Computed values

Calculations on rhombohedral Mo₃S₄ in R3̄ with LDA (remark: doubtful: it includes the strain energy of another functional's geometry) yield a formation energy per atom of -0.87 eV/atom. Calculations on cubic AgInCr₄Se₈ in F4̄3m with r²SCAN yield a bulk elastic modulus of 72 GPa.